Simulation summary

compound	symmetry	theory	minimum spin-conserving direct band gap (HSE06+G0W0) [eV]	spin splitting of the conduction band edge (HSE06+G0W0) [eV]	bandgap from single-shot GW on top of HSE06 [eV]	valence band edge spin splitting (HSE06+G0W0) [eV]
orthorhombic CrSCl	Pmmn, No. 59	G₀W₀@HSE06	2.74	1.04	2.70	0.09
O3-type NaCrO₂	-	G₀W₀@HSE06	5.69	0.00	5.68	0.00